Mn2VCo6Ge3 (Immm, #71) by DFT-PBEsol => magnetic moment per atom 1.08 μB/atom
bcc V by DFT-PBE => magnetic moment per atom 0.00 μB/atom
LaMg2Si2 (P4/mmm, #123) by DFT (r2SCAN) => magnetic moment per atom 0.00 μB/atom
Hf3CoN (Cmcm, #63) by DFT (r2SCAN) (remark: the magnetic order is undecided) => magnetic moment per atom 0.14 μB/atom
Sc2CrHfS6 (R3) by DFT (r2SCAN) => magnetic moment per atom 0.00 μB/atom
FeCoB (Pnma, #62) by DFT (r2SCAN) => magnetic moment per atom 1.18 μB/atom
VTe (Cmcm, #63), +1.2% [100] uniaxial strain by WC => magnetic moment per atom 0.00 μB/atom
NaEuTi2O6 (Pmn21, #31) by DFT (r2SCAN) => magnetic moment per atom 0.60 μB/atom